copper tungsten selenide (space group P-42m, #111)
functional: r²SCAN+rVV10
modulus of elasticity in shear: 17.1 GPa
modulus of elasticity: 42.4 GPa
negative ratio of transverse to axial strain: 0.24
density: 6.22 g/cm3
hydrostatic bulk modulus: 23.0 GPa
A_U: 2.5

NbPt6Al (space group P4/mmm, #123)
functional: r²SCAN
modulus of elasticity in shear: 101 GPa
modulus of elasticity: 269 GPa
negative ratio of transverse to axial strain: 0.33
density: 17.6 g/cm3
hydrostatic bulk modulus: 256 GPa
A_U: 0.33